{"compound": "rhombohedral GeLu₂NiO₆", "space_group": "R-3", "method": "r2SCAN+U", "valence-band hole effective mass within the ab plane [m₀]": 2.2, "hole effective mass along the c axis [m₀]": 2.3}
{"compound": "orthorhombic O₈RhSr₄Ta", "space_group": "Cmmm", "method": "r²SCAN", "m*h,a [m₀]": 1.4, "hole effective mass along the c axis [m₀]": 1.4, "hole effective mass along b [m₀]": 17}
{"compound": "KNa2ZnF5", "space_group": "Immm", "method": "r²SCAN", "m*h,a [m₀]": 0.80, "hole effective mass along b [m₀]": 8.6}
{"compound": "Mn2NbV3(PO4)6", "space_group": "P1", "method": "r2SCAN+U", "effective hole mass 3° away from the [011] direction [m₀]": 19}
{"compound": "rhombohedral AgSSbSe", "space_group": "R3m", "method": "r2SCAN+rVV10", "valence-band hole effective mass within the ab plane [m₀]": 0.22, "hole effective mass along the c axis [m₀]": 8.3}
{"compound": "CsRbPdBr4", "space_group": "Pmmm", "method": "r2SCAN+rVV10", "m*h,a [m₀]": 3.2, "hole effective mass along b [m₀]": 9.2, "hole effective mass along the c axis [m₀]": 20}
{"compound": "SbP2O6F", "space_group": "C2/c", "method": "r²SCAN", "effective hole mass along a direction tilted 11° from the c axis [m₀]": 0.94, "mh at 11° to the (100) plane normal [m₀]": 3.2, "hole effective mass along b [m₀]": 11}
{"compound": "Ca(OH)2", "space_group": "C2/c", "method": "r²SCAN", "effective hole mass along a direction tilted 7° from the normal to the a–b plane [m₀]": 1.3, "mh* (7° from a) [m₀]": 8.3, "hole effective mass along b [m₀]": 8.4}
{"compound": "orthorhombic BeK₂Po₂", "space_group": "Ibam", "method": "r2SCAN+rVV10", "hole effective mass along the c axis [m₀]": 1.3, "hole effective mass along b [m₀]": 3.0, "m*h,a [m₀]": 3.2}
{"compound": "monoclinic N₂SSr₂", "space_group": "C2/c", "method": "r²SCAN", "effective hole mass along a direction tilted 16° from the c axis [m₀]": 2.0, "hole effective mass along b [m₀]": 2.5, "mh at 16° to the (100) plane normal [m₀]": 9.5}
{"compound": "Na2FeSnS4", "space_group": "I-4", "method": "r2SCAN+rVV10", "valence-band hole effective mass within the ab plane [m₀]": 2.1, "hole effective mass along the c axis [m₀]": 2.2}
{"compound": "monoclinic CsIO₈P₂", "space_group": "C2/m", "method": "r²SCAN", "hole effective mass along b [m₀]": 1.4, "mh* (5° from a) [m₀]": 3.1, "effective hole mass along a direction tilted 5° from the normal to the a–b plane [m₀]": 13}
{"compound": "trigonal Br₆SnTlV", "space_group": "P312", "method": "r2SCAN+U+rVV10", "valence-band hole effective mass within the ab plane [m₀]": 8.3, "hole effective mass along the c axis [m₀]": 38}
{"compound": "monoclinic MoN₂O₈", "space_group": "P2₁/c", "method": "r2SCAN+rVV10", "hole effective mass along b [m₀]": 1.8, "hole effective mass along the c axis [m₀]": 24}
{"compound": "monoclinic BaGaB₄O₈(OH)·H₂O", "space_group": "C2/c", "method": "r²SCAN", "hole effective mass perpendicular to the bc plane [m₀]": 16, "hole effective mass along the c axis [m₀]": 22, "hole effective mass along b [m₀]": 37}
{"compound": "tetragonal BrClO₂Sr₂Zn", "space_group": "I4mm", "method": "r²SCAN", "valence-band hole effective mass within the ab plane [m₀]": 0.49}
{"compound": "triclinic Ho₂O₁₃Te₅", "space_group": "P-1", "method": "r2SCAN+rVV10", "effective hole mass 9° away from the [101] direction [m₀]": 1.2, "effective mass of holes at 9° to the ac-plane normal [m₀]": 4.2, "effective hole mass 22° away from the [10−1] direction [m₀]": 5.6}
{"compound": "zero-dimensional perovskite Br₆Cs₄Pb", "space_group": "R-3c", "method": "r2SCAN+rVV10", "valence-band hole effective mass within the ab plane [m₀]": 6.0, "hole effective mass along the c axis [m₀]": 12}
{"compound": "monoclinic CoF₆Na₃", "space_group": "P2₁/c", "method": "r2SCAN+U", "effective hole mass along a direction tilted 8° from the c axis [m₀]": 21, "hole effective mass along b [m₀]": 41}
{"compound": "CuZnP2O7", "space_group": "P-1", "method": "r²SCAN", "effective hole mass along a direction tilted 4° from the c axis [m₀]": 4.1, "effective hole mass 8° away from the [1−10] direction [m₀]": 10, "effective hole mass 11° away from the [110] direction [m₀]": 25}
{"compound": "monoclinic C₄H₁₄Cl₂N₂O₆Zn", "space_group": "C2/c", "method": "r2SCAN+rVV10", "mh at 20° to the (100) plane normal [m₀]": 3.8}
{"compound": "Na3Cr(PO4)2", "space_group": "C2/m", "method": "r2SCAN+U", "m*h,a [m₀]": 3.0, "hole effective mass along b [m₀]": 6.8}
{"compound": "triclinic C₁₅H₁₀N₄", "space_group": "P-1", "method": "r2SCAN+rVV10", "effective hole mass along a direction tilted 12° from the c axis [m₀]": 2.4, "hole effective mass at 15° from the b axis [m₀]": 18, "mh at 10° to the (100) plane normal [m₀]": 31}
{"compound": "rhombohedral BrCu₆PS₅", "space_group": "R3c", "method": "r²SCAN", "valence-band hole effective mass within the ab plane [m₀]": 0.85, "hole effective mass along the c axis [m₀]": 3.1}